Calculated properties

crystal, symmetry, case, theory, result
MnPbF6, R-3m, -, hybrid DFT (HSE06), minimum optical phonon frequency ω_min at the Γ point (imaginary modes negative) -40.42 cm^-1
ZrCu2Ba2S5, C2/m, -, DFT (r2SCAN), position of the strongest infrared absorption band 123 cm^-1; intensity of the strongest IR band 1176 km/mol; summed IR intensity ΣI_IR 4217 km/mol; highest LO frequency of the IR-active modes 334 cm^-1
ordered MoSe1.75S0.25, R3m, "2D sheet, 1 layer", rev-vdW-DF2, energy of cleavage 0.34 J/m²
Al4FeLu2Ge2, I4/mmm, -, DFT (r2SCAN), closest Fe–Al contact distance 2.41 Å; closest Al–Ge contact distance 2.81 Å; closest Lu–Ge contact distance 2.87 Å